Computed values

r²SCAN run on Au2Cu2SnBi (Cmmm, No. 65) finished: unit-cell volume = 461.2 Å³, number of formula units Z = 4
r2SCAN+rVV10 run on NbSn2Bi (C2/m, No. 12) finished: cell volume V = 407.4 Å³, number of atoms in the cell = 16